DFT results

Crystal, Space group, Theory, Result
Pd3CoFe2, "Cmmm, #65", r²SCAN, m(Fe) 3.35 μB; m(Co) 2.13 μB
ScCeTl2Se4, "P2/m, #10", r²SCAN+rVV10, m(Ce) 1.00 μB
VIn2MgF6, "Fm-3m, #225", r²SCAN+U, m(V) 2.30 μB
PtRh5Fe2, "I4/mmm, #139", r²SCAN, m(Fe) 3.40 μB; m(Pt) 0.18 μB